Calculated properties

With HSE06, we obtain for monoclinic AlAs2B2GaP2 in Pm, #6 an energy of formation of -0.15 eV/atom.

With r2SCAN, we obtain for tetragonal Mn2RhV3 in P4/mmm, #123 a states at the Fermi level per eV per atom of its element (V 3d) of 0.62, a states at the Fermi level per eV per atom of its element (Mn 3d) of 0.40 and a states at the Fermi level per eV per atom of its element (Rh 4d) of 0.45.

With PBEsol, we obtain for hexagonal CrMoN4V2 in P-6m2, #187 a calculated band gap of 0.00 eV.

Calculations on ScCoB4 in Pbam with r2SCAN yield a bulk modulus of 235 GPa.

With r2SCAN, we obtain for orthorhombic Ru2Si3 a static permittivity of 61.8.

With r2SCAN, we obtain for monoclinic IrKO8P2 in C2/m, #12 a hole mass (along b) of 6.1 m_e, a hole mass (at 7° from the normal to the bc plane) of 6.8 m_e and a hole mass (at 7° from c) of 34 m_e.

With HSE06, we obtain for rhombohedral Ba2La2MnO12W2 in R-3m, #166 a sizes of the largest moments within atomic spheres (Mn) of 4.12 μB.

Calculations on Fr2Cu2Cl5 in Imma with r2SCAN+rVV10 yield a calculated band gap of 0.00 eV.

With HSE06, we obtain for the cobalt interstitial (Co_i) in amorphous La40O60 (average over sites) (remark: this method missed its lab check; a learned potential made the glass; only 1 of 5 sites gave a value) a vertical level above valence band (charge +3 to +4) of -0.46 eV and a vertical level below conduction band (charge +3 to +4) of 5.27 eV.

Calculations on hole transport in monoclinic AsIn3S3 in Cm, #8 with HSE06 + spin-orbit coupling yield a Seebeck coefficient at 300 K (doping 1e+18 per cm³) of 572 μV/K, a Seebeck coefficient at 300 K (doping 1e+19 per cm³) of 375 μV/K, a Seebeck coefficient at 300 K (doping 1e+20 per cm³) of 184 μV/K and a Seebeck coefficient at 300 K (doping 1e+21 per cm³) of 30 μV/K.

With r2SCAN0, we obtain for triclinic F53Ho13Na14 in P1, #1 (remark: 4f moments left out) a net moment of 0.00 μB/atom.

With r2SCAN, we obtain for Ti4Ge2CN in P-3m1 an energy of formation of -1.09 eV/atom.

Calculations on Sc6As3P2S in C2/m with r2SCAN yield a nearest neighbours (Sc–P) of 2.64 Å, a nearest neighbours (Sc–As) of 2.69 Å and a nearest neighbours (Sc–S) of 2.69 Å.

Calculations on MgTi2CoIr2Ga2 in P-4m2 with r2SCAN (remark: metallic, and in good metals electrons carry most of the heat) yield a bulk over shear modulus of 2.41, a longitudinal sound speed of 5.20 km/s, a transverse sound speed of 2.69 km/s, a mean sound speed of 3.01 km/s, a Debye temperature of 369 K and a minimum lattice thermal conductivity of 1.0 W/(m K).

With r2SCAN+U and HSE06, we obtain for triclinic CrF6In2 in P-1, #2 a strongest infrared line of 372 cm-1, a strongest infrared line's intensity of 625 km/mol, a total infrared intensity of 2625 km/mol and a highest polar longitudinal frequency of 584 cm-1.

With LDA, we obtain for tetragonal PTa in I4_1md, #109 (-3.6% uniaxial strain parallel to [001]) a lowest optical phonon at the zone centre (negative if imaginary) of 149.1 cm⁻¹.

Calculations on rhombohedral CdN2Zr in R-3m, #166 with MACE-MPA-0 (machine-learned potential) (remark: without LO-TO splitting) yield a top optical phonon of 563 cm-1.

Calculations on SrAg4Al9 in I4/mcm with r2SCAN yield a states at the Fermi level per eV per atom of its element (Sr 4d) of 0.35, a states at the Fermi level per eV per atom of its element (Ag 4d) of 0.096 and a states at the Fermi level per eV per atom of its element (Al 3p) of 0.26.

Calculations on a disordered solid solution of Pt0.75Ni0.25Ge in Pnma, #62 with r2SCAN yield a mixing energy of 4.1 meV/atom, an interaction parameter of 0.044 eV per shared site, a density of 12.36 g/cm³ and a volume above Vegard's law of 0.6 %.

Calculations on monoclinic Bi3Sb2SeY6 in C2/m, #12 with r2SCAN+rVV10 yield an interband ε2 (0.5 eV) of 0.69, an interband ε2 (0.75 eV) of 1.5, an interband ε2 (1 eV) of 3.9, an interband ε2 (1.25 eV) of 8.0, an interband ε2 (1.5 eV) of 8.8 and an interband ε2 (2 eV) of 11.

Calculations on MgSO4·5H2O in P-1 with r2SCAN+rVV10 yield a mean phonon frequency (Mg) of 321 cm-1, a mean phonon frequency (H) of 1688 cm-1, a mean phonon frequency (S) of 686 cm-1 and a mean phonon frequency (O) of 448 cm-1.

Calculations on tetragonal BeCN2 in I-42d, #122 with r2SCAN yield a mean linear thermal expansion (200 K) of 3.9 ppm/K, a mean linear thermal expansion (300 K) of 5.9 ppm/K, a mean linear thermal expansion (400 K) of 7.1 ppm/K, a mean linear thermal expansion (500 K) of 7.8 ppm/K, a mean linear thermal expansion (700 K) of 8.6 ppm/K and a mean linear thermal expansion (1000 K) of 9.2 ppm/K.

With PBEsol, we obtain for Rb3ReH6 in Fm-3m a density of states within about 0.2 eV of the Fermi level of 0.626 states/eV per atom, a spin polarisation near the Fermi level of -100 %, a shear modulus (Hill average) of 14.01 GPa, a Young's modulus (Hill average) of 35.23 GPa, an elastic constant C11 of 51.27 GPa and an elastic constant C12 of 10.62 GPa.

With r2SCAN+rVV10 with HSE06 band edges, we obtain for a vacancy on the fluorine sublattice (V_F) in monoclinic F5GaIn2 in C2/c, #15 (8f (0.06, 0.31, 0.16)) a transition level above valence band (+1/-1) of 1.84 eV and a transition level below conduction band (+1/-1) of 1.07 eV.